First-principles data

At the r2SCAN+D4 level, orthorhombic TiOBr (titanium oxybromide) (Pmmn) shows a unit cell volume of 113.2 Å³, a number of atoms in the cell of 6 and a volume per atom of 18.87 Å³.

At the GGA-PBEsol level, orthorhombic Si2CGe (Pmn21) shows a unit cell volume of 118.2 Å³ and a number of atoms in the cell of 8.

At the r2SCAN+rVV10 level, monoclinic OsTiP2 (P21/m) shows a unit cell volume of 117.4 Å³ and a number of atoms in the cell of 8.

According to HSE, cubic ZnCuTiMg (F-43m) has a unit cell volume (16 atoms) of 245.2 Å³.

At the r²SCAN level, ZrPdPtSi2 (I-4m2) shows a cell volume V (10 atoms) of 159.6 Å³ and a volume per atom of 15.96 Å³.

According to r²SCAN, orthorhombic HgAg2SiS4 (Pmn21) has a unit cell volume of 357.8 Å³ and a number of atoms in the cell of 16.

According to revTPSS, tetragonal WHfGe2Si2 (P4mm) has a conventional cell volume (Z = 1) of 91.20 Å³.

According to r²SCAN, monoclinic CaSiP2 (C2/c) has a volume of the unit cell (Z = 16) of 1368 Å³.

According to r2SCAN+U, trigonal CoTlSbF6 (P3) has a unit cell volume of 154.7 Å³ and a number of formula units Z of 1.

At the vdW-DF-C09 level, BaTiP2S8 (P-3) shows a volume of the conventional unit cell of 251.2 Å³, a number of formula units Z of 1 and a volume per atom of 20.93 Å³.

According to r²SCAN, BaMoF6 (R-3) has a unit cell volume (hexagonal axes, 24 atoms) of 564.2 Å³.

At the r²SCAN level, monoclinic Bi4AuPd (P21/c) shows a unit cell volume of 324.6 Å³ and a number of atoms in the cell of 12.

According to GGA-PBEsol, trigonal Al3CuAg (P3m1) has a volume of the unit cell (5 atoms) of 79.93 Å³.

At the r²SCAN level, K2Cr2AsS3 (R-3m) shows a cell volume V (hexagonal axes) of 1011 Å³ and a number of formula units Z of 6.

According to GGA-PBE, RuCo5Ni (Cm) has a unit-cell volume of 159.2 Å³, a number of formula units Z of 2 and a volume per atom of 11.37 Å³.

At the r2SCAN+rVV10 level, rhombohedral C (carbon) (R-3m) shows a unit cell volume (hexagonal axes) of 106.8 Å³ and a number of atoms in the cell of 12.

According to HSE, tetragonal SnGe2SiS8 (P-4) has a volume of the unit cell of 303.7 Å³ and a number of formula units Z of 1.

According to GFN1-xTB (tight binding), Mo2S3Se (P-6m2) (remark: doubtful: it relaxed to a cell whose proportions differ from the given one's by over 8%) has a volume of the conventional unit cell of 221.3 Å³ and a number of formula units Z of 2.

At the r2SCAN+rVV10 level, Cs2K7O3I3 (P4/mmm) shows a unit-cell volume (15 atoms) of 473.0 Å³ and a volume per atom of 31.53 Å³.

According to GGA-PBE, A-lanthana has a conventional cell volume (Z = 1) of 84.24 Å³ and a volume per atom of 16.85 Å³.

According to HSE, SrIn2PbCl6 (R3) has a conventional cell volume (hexagonal axes) of 1041 Å³ and a number of formula units Z of 3.

At the r2SCAN+SOC level, tetragonal Sr3BN3 (P4/mmm) shows a volume of the conventional unit cell of 122.8 Å³ and a number of atoms in the cell of 7.

According to DFT-LDA, orthorhombic HfNa2K2Te4 (C222) has a unit-cell volume of 669.8 Å³ and a number of formula units Z of 2.

At the HSE06+D3(BJ) level, tetragonal Nb2Se (P4/nmm) shows a unit cell volume (6 atoms) of 103.3 Å³.

At the BLYP+U level, trigonal ZnBe3S3Se (P3m1) shows a cell volume V (8 atoms) of 138.5 Å³.

At the r²SCAN level, rock-salt barium selenide (Fm-3m) shows a cell volume of 293.7 Å³, a number of formula units Z of 4 and a volume per atom of 36.71 Å³.

According to r2SCAN+rVV10, orthorhombic NbCu2CsTe4 (Ama2) has a conventional cell volume of 1023 Å³ and a number of atoms in the cell of 32.

According to r²SCAN, Ba3SrNb2O9 (P321) has a cell volume of 233.8 Å³, a number of formula units Z of 1 and a volume per atom of 15.59 Å³.

According to rev-vdW-DF2, Sc6AsP2Sb3 (C2/m) has a cell volume V (24 atoms) of 530.5 Å³.

At the r²SCAN level, monoclinic MoLa2N3 (C2/m) shows a conventional cell volume of 374.2 Å³, a number of formula units Z of 4 and a volume per atom of 15.59 Å³.

At the HSE06+D3(BJ) level, α-oxygen (C2/m) shows a cell volume V (4 atoms) of 84.11 Å³.

At the LAK level, KLaI4 (P4/mmm) shows a cell volume V (Z = 1) of 266.9 Å³.